Calculated properties

r2SCAN+rVV10 run on NpF5 in I4/m finished: unit cell volume (Z = 2) = 179.0 Å³
r2SCAN+rVV10 run on La2AgGeSe5 in Cmc21 finished: unit cell volume (Z = 4) = 897.8 Å³
PET-OMat-S (machine-learned potential) run on Ti2Ag5 in R-3m finished: unit cell volume (hexagonal axes, Z = 3) = 371.2 Å³
OFR2 run on rock-salt ZrN in Fm-3m finished: unit cell volume = 95.68 Å³, number of formula units Z = 4